We ran G₀W₀@r2SCAN (with r2SCAN's spin-orbit coupling added) on BaZnO2 [P3121] and found that its calculated smallest direct gap from G0W0 with spin-orbit coupling is 4.40 eV and its smallest vertical gap minus band gap by single-shot GW including spin-orbit effects is 0.02 eV.